First-principles data

With r2SCAN meta-GGA, we obtain for SnIrO4 (Cmmm) a 2p-projected electron count per O site in the occupied bands of 4.9 and a normalized first moment of the occupied O 2p projected density of states about EF of -4.73 eV.
With r2SCAN meta-GGA, we obtain for MgNi2Ga2 (P4/mbm) a 3d-projected electron count per Ni site in the occupied bands of 9.0, a normalized first moment of the occupied Ni 3d projected density of states about EF of -2.19 eV, a 4s-projected electron count per Ga site in the occupied bands of 1.2, a normalized first moment of the occupied Ga 4s projected density of states about EF of -7.42 eV, a 4p-projected electron count per Ga site in the occupied bands of 2.7 and a normalized first moment of the occupied Ga 4p projected density of states about EF of -4.07 eV.
Calculations on C7H4O6Ru (P21/c) with r2SCAN+rVV10 yield a 4d-projected electron count per Ru site in the occupied bands of 7.0, a mean energy of the filled ruthenium 4d states measured from the valence band edge of -2.74 eV, a 1s-projected electron count per H site in the occupied bands of 0.6, a mean energy of the filled hydrogen 1s states measured from the valence band edge of -6.22 eV, a 2p-projected electron count per C site in the occupied bands of 2.4 and a mean energy of the filled carbon 2p states measured from the valence band edge of -5.44 eV.
With r2SCAN meta-GGA, we obtain for Sc2Ta4In3C3 (C2/c) a 5p-projected electron count per In site in the occupied bands of 2.3, a normalized first moment of the occupied In 5p projected density of states about EF of -3.16 eV, a 2p-projected electron count per C site in the occupied bands of 3.3 and a normalized first moment of the occupied C 2p projected density of states about EF of -4.47 eV.
Calculations on MnCoNiSi (F-43m) with r2SCAN meta-GGA yield a 3p-projected electron count per Si site in the occupied bands of 3.4 and a normalized first moment of the occupied Si 3p projected density of states about EF of -5.14 eV.
With r2SCAN meta-GGA, we obtain for Ni3Te2 (Ibam) a 3d-projected electron count per Ni site in the occupied bands of 8.9, a normalized first moment of the occupied Ni 3d projected density of states about EF of -1.87 eV, a 5s-projected electron count per Te site in the occupied bands of 1.8, a normalized first moment of the occupied Te 5s projected density of states about EF of -12.62 eV, a 5p-projected electron count per Te site in the occupied bands of 4.3 and a normalized first moment of the occupied Te 5p projected density of states about EF of -4.79 eV.
With r2SCAN meta-GGA, we obtain for Ba6RhAu2 (Pnnm) a 5p-projected electron count per Ba site in the occupied bands of 6.0, a normalized first moment of the occupied Ba 5p projected density of states about EF of -14.35 eV, a 4d-projected electron count per Rh site in the occupied bands of 9.1, a normalized first moment of the occupied Rh 4d projected density of states about EF of -1.88 eV, a 5d-projected electron count per Au site in the occupied bands of 9.8 and a normalized first moment of the occupied Au 5d projected density of states about EF of -4.81 eV.
With r2SCAN meta-GGA, we obtain for Ti3Fe8Si (R3m) a 3d-projected electron count per Ti site in the occupied bands of 2.9, a normalized first moment of the occupied Ti 3d projected density of states about EF of -2.01 eV, a 3d-projected electron count per Fe site in the occupied bands of 6.8, a normalized first moment of the occupied Fe 3d projected density of states about EF of -2.59 eV, a 3p-projected electron count per Si site in the occupied bands of 3.3 and a normalized first moment of the occupied Si 3p projected density of states about EF of -4.02 eV.
With r2SCAN meta-GGA, we obtain for MgAuO2 (Cmmm) a 5d-projected electron count per Au site in the occupied bands of 9.2, a normalized first moment of the occupied Au 5d projected density of states about EF of -4.70 eV, a 2p-projected electron count per O site in the occupied bands of 5.2 and a normalized first moment of the occupied O 2p projected density of states about EF of -4.71 eV.
Calculations on Na3In2RhO6 (C2/m) with r2SCAN meta-GGA yield a 2p-projected electron count per O site in the occupied bands of 5.0 and a mean energy of the filled oxygen 2p states measured from the valence band edge of -3.26 eV.
Calculations on TlAgPuTe3 (Cmcm) with r2SCAN+rVV10 yield a 5f-projected electron count per Pu site in the occupied bands of 5.2, a mean energy of the filled plutonium 5f states measured from the valence band edge of -1.25 eV, a 5s-projected electron count per Te site in the occupied bands of 1.7, a mean energy of the filled tellurium 5s states measured from the valence band edge of -10.45 eV, a 5p-projected electron count per Te site in the occupied bands of 4.3 and a mean energy of the filled tellurium 5p states measured from the valence band edge of -1.84 eV.
Calculations on GdAgSi (P-62m) with r2SCAN meta-GGA yield a 3p-projected electron count per Si site in the occupied bands of 3.2 and a normalized first moment of the occupied Si 3p projected density of states about EF of -2.33 eV.
With r2SCAN meta-GGA, we obtain for La4In3Ga (P4/mmm) a 5d-projected electron count per La site in the occupied bands of 2.2, a normalized first moment of the occupied La 5d projected density of states about EF of -1.79 eV, a 4f-projected electron count per La site in the occupied bands of 0.1, a normalized first moment of the occupied La 4f projected density of states about EF of -1.01 eV, a 5s-projected electron count per In site in the occupied bands of 1.2 and a normalized first moment of the occupied In 5s projected density of states about EF of -5.35 eV.
Calculations on TlPbBiCl6 (P-31c) with r2SCAN+rVV10 yield a 6s-projected electron count per Tl site in the occupied bands of 2.0, a mean energy of the filled thallium 6s states measured from the valence band edge of -3.11 eV, a 6p-projected electron count per Tl site in the occupied bands of 0.7, a 6s-projected electron count per Pb site in the occupied bands of 2.0, a mean energy of the filled lead 6s states measured from the valence band edge of -6.21 eV and a 6p-projected electron count per Pb site in the occupied bands of 1.2.
With r2SCAN+U, we obtain for Li4MnCr3(PO4)4 (Pm) a 2p-projected electron count per O site in the occupied bands of 5.1 and a mean energy of the filled oxygen 2p states measured from the valence band edge of -5.88 eV.
With r2SCAN meta-GGA, we obtain for Ca2Pt4Zn3Ga (P-4m2) a 4p-projected electron count per Ga site in the occupied bands of 2.5 and a normalized first moment of the occupied Ga 4p projected density of states about EF of -3.71 eV.